- F-43m HfPdSn(110) deposited on Fm-3m CaF2(110): r²SCAN+rVV10 work of separation (WoS) 0.99 J/m², smallest cross-interface atomic separation 2.00 Å, interface dipole barrier 2.65 eV
- P21/c TaON(100) deposited on P-3m1 CaZn2As2(0001): r²SCAN+rVV10 work of separation (WoS) 0.63 J/m², smallest cross-interface atomic separation 2.06 Å, interface dipole barrier 0.22 eV
- Cmcm ZrSi2(010) deposited on C2/m Ni3Sn4(100): r²SCAN+rVV10 work of separation (WoS) 3.03 J/m², smallest cross-interface atomic separation 2.23 Å, Φ(film) − Φ(substrate) 0.73 eV
- Fm-3m Au(111) deposited on Pnma Sr2Si(100): r²SCAN+rVV10 (remark: this method failed a lab check: work of separation) work of separation (WoS) 1.40 J/m²
- Fm-3m Cu(100) deposited on I4/mmm MoSi2(001): r²SCAN+rVV10 work of separation (WoS) 3.43 J/m², smallest cross-interface atomic separation 2.26 Å, Φ(film) − Φ(substrate) 0.0689 eV
- Fd-3m Ca2Ta2O7(100) deposited on Fm-3m RbCl(100): r²SCAN+rVV10 work of separation (WoS) 0.49 J/m², smallest cross-interface atomic separation 2.50 Å, interface dipole barrier 0.20 eV
- R-3m KNdS2(10-14) deposited on P-4m2 InGaAs2(100) [zincblende (110)]: r²SCAN+rVV10 work of separation (WoS) 0.57 J/m², smallest cross-interface atomic separation 2.65 Å, interface dipole barrier -1.22 eV
- Co(0001) on ZrO2(101) (tetragonal zirconia structure): r²SCAN+rVV10 (remark: this method failed a lab check: a work of adhesion's change between two substrates) interfacial cleavage energy 1.34 J/m², work of adhesion (capped at twice the metal surface energy) 1.34 J/m², Young contact angle θ_Y 118 deg; vs experiment: Co on ZrO2: work of adhesion = 0.95 J/m² (liquid metal)
- Cmcm TaB(111) deposited on Fm-3m Cu(111), fit 2: r²SCAN+rVV10 work of separation (WoS) 3.63 J/m², smallest cross-interface atomic separation 2.15 Å, Φ(film) − Φ(substrate) -0.664 eV
- P-6m2 WC(10-11) deposited on Pnma GeS(100): r²SCAN+rVV10 (remark: this method failed a lab check: work of separation) work of separation (WoS) 2.11 J/m²
- Im-3m Nb(110) deposited on Fm-3m Ca(100): r²SCAN+rVV10 work of separation (WoS) 1.77 J/m², smallest cross-interface atomic separation 3.05 Å, Φ(film) − Φ(substrate) 1.85 eV
- Pnma GdGaO3(100) on Fd-3m MgSc2S4(110): r²SCAN+rVV10 work of separation (WoS) 1.12 J/m², smallest cross-interface atomic separation 1.94 Å, interface dipole barrier -1.11 eV
- I41/amd YSi2(101) deposited on Pbcn MgTe2O5(010): r²SCAN+rVV10 (remark: this method failed a lab check: work of separation) work of separation (WoS) 2.16 J/m²
- Pca21 Bi2MoO6(110) deposited on Pnma Cs2S(001): r²SCAN+rVV10 work of separation (WoS) 1.09 J/m², smallest cross-interface atomic separation 2.57 Å, interface dipole barrier 2.11 eV
- Fm-3m Rb2O(111) on Fd-3m Ge(111): r²SCAN+rVV10 work of separation (WoS) 0.506 J/m², smallest cross-interface atomic separation 3.49 Å, interface dipole barrier -3.37 eV
- Au(001)/tetragonal zirconia-type ZrO2(101) interface: r²SCAN+rVV10 (remark: this method failed a lab check: a work of adhesion's change between two substrates) interfacial cleavage energy 0.80 J/m², work of adhesion (capped at twice the metal surface energy) 0.80 J/m², Young contact angle θ_Y 115 deg
- Fm-3m SrSe(100) deposited on I-42m Cu2CdSnTe4(001): r²SCAN+rVV10 work of separation (WoS) 0.548 J/m², smallest cross-interface atomic separation 2.41 Å, interface dipole barrier -0.996 eV
- Immm Ti3B4(001) deposited on I4/mcm CuAl2(101): r²SCAN+rVV10 work of separation (WoS) 2.95 J/m², smallest cross-interface atomic separation 2.27 Å, Φ(film) − Φ(substrate) -0.72 eV
- P-3m1 Ta2C(10-10) deposited on Pm-3m CsHgF3(100): r²SCAN+rVV10 (remark: this method failed a lab check: work of separation) work of separation (WoS) 4.95 J/m²
- Fm-3m Cu(110) deposited on Fm-3m SrS(100), fit 2: r²SCAN+rVV10 (remark: this method failed a lab check: work of separation) work of separation (WoS) 0.975 J/m²
- Pnma SnSe(100) on F-43m GaAs(110), fit 3: r²SCAN+rVV10 work of separation (WoS) 0.325 J/m², smallest cross-interface atomic separation 3.11 Å, interface dipole barrier -0.111 eV
- P6/mmm MgB2(10-10) on P-3m1 Pd3P2S8(0001): r²SCAN+rVV10 (remark: this method failed a lab check: work of separation) work of separation (WoS) 0.86 J/m²
- Pmc21 InGaN2(100) [wurtzite (11-20)] on Cm InGa3N4(010) [wurtzite (11-20)]: r²SCAN+rVV10 work of separation (WoS) 3.96 J/m², smallest cross-interface atomic separation 1.93 Å, interface dipole barrier 0.635 eV
- P21/c Bi2O3(11-1) deposited on R-3m YOF(0001): r²SCAN+rVV10 work of separation (WoS) 0.45 J/m², smallest cross-interface atomic separation 2.56 Å, interface dipole barrier -0.47 eV
- F-43m ZnS(100) on Pm-3m K3OI(100): r²SCAN+rVV10 work of separation (WoS) 1.73 J/m², smallest cross-interface atomic separation 1.89 Å, interface dipole barrier 3.16 eV
- I-42d CuAlSe2(103) deposited on I-42d CuInS2(103), fit 4: r²SCAN+rVV10 interfacial separation energy per unit area 1.76 J/m², min. cross-interface atomic distance 2.24 Å, interface dipole potential step -0.10 eV
- Fm-3m LaN(100) deposited on I-42m Cu2CdSiTe4(001): r²SCAN+rVV10 work of separation (WoS) 1.05 J/m², smallest cross-interface atomic separation 1.83 Å, interface dipole barrier -1.79 eV
- P41212 Ti5Si4(101) deposited on P6422 TaSi2(10-10): r²SCAN+rVV10 work of separation (WoS) 3.60 J/m², smallest cross-interface atomic separation 2.36 Å, Φ(film) − Φ(substrate) 0.64 eV
- Pmc21 ScAlN2(010) [wurtzite (10-10)] deposited on I4/mmm Ca4Sb2O(001): r²SCAN+rVV10 work of separation (WoS) 1.08 J/m², smallest cross-interface atomic separation 2.52 Å, interface dipole barrier -1.53 eV
- I41/amd MoB(001) deposited on I-42m Cu2CdSnTe4(001): r²SCAN+rVV10 (remark: this method failed a lab check: work of separation) work of separation (WoS) 1.34 J/m²
- P4/mmm TaRu(101) on Fm-3m Pd(110): r²SCAN+rVV10 work of separation (WoS) 4.80 J/m², smallest cross-interface atomic separation 2.41 Å, Φ(film) − Φ(substrate) -0.31 eV
- Pn-3m Cu2O(111) deposited on 4H SiC(10-10), fit 3: r²SCAN+rVV10 work of separation (WoS) 2.72 J/m², smallest cross-interface atomic separation 1.66 Å, interface dipole barrier -0.651 eV